According to DFT (PBEsol), AuAsS (space group #62) has a cell volume V (Z = 4) of 268.2 Å³ and a volume per atom of 22.35 Å³. At the DFT (PBEsol) level, rocksalt ScN shows a cell volume V (Z = 4) of 89.47 Å³ and a volume per atom of 11.18 Å³. According to Stillinger-Weber (force field), zincblende HgSe (space group #216) has a cell volume V (Z = 4) of 225.2 Å³. At the HSEsol level, the silver cadmium lead telluride Ag₂CdPbTe₄ (space group #121) shows a cell volume V (16 atoms) of 534.5 Å³. According to DFT (PBEsol), Ag₃AsO₄ (space group #218) has a cell volume V of 226.3 Å³, a number of formula units Z of 2 and a volume per atom of 14.14 Å³. According to MS-PBEl, Sc₂O₂Se (space group #164) has a cell volume V of 73.60 Å³ and a number of atoms in the cell of 5. At the SevenNet-l3i5 (machine-learned potential) level, the barium bismuth scandium selenide BaBi₂Sc₂Se₇ (space group #155) shows a cell volume V (hexagonal axes, Z = 3) of 1542 Å³ and a volume per atom of 42.82 Å³. At the DFT-LDA level, Sc₆GeTe₄S (space group #12) shows a cell volume V of 526.8 Å³, a number of atoms in the cell of 24 and a volume per atom of 21.95 Å³. According to SevenNet-l3i5 (machine-learned potential), ordered Cu₂ZnSi₀.₅Ge₀.₅S₄ (space group #6) has a cell volume V of 299.2 Å³ and a number of atoms in the cell of 16. At the MACE-MPA-0 (machine-learned potential) level, the potassium palladium bromide K₂PdBr₄ (space group #139) shows a cell volume V of 463.1 Å³ and a number of atoms in the cell of 14. At the r2SCAN meta-GGA level, La2Os2Br (space group P-6m2) shows a cell volume V of 138.4 Å³ and a number of atoms in the cell of 5. According to SevenNet-0 (machine-learned potential), Zn₃Ge₃P₄Cl₄ (space group #44) (remark: doubtful: it relaxed to a cell whose proportions differ from the given one's by over 8%) has a cell volume V (28 atoms) of 598.8 Å³.